{"formula": "Cu2TiSc", "sg": "Pmma", "xc": "GGA-PBEsol", "total magnetic moment per formula unit [μB]": 0.32}
{"formula": "CuNiF6", "sg": "R-3", "xc": "r²SCAN", "remark": "doubtful", "net magnetic moment [μB per formula unit]": 1.00}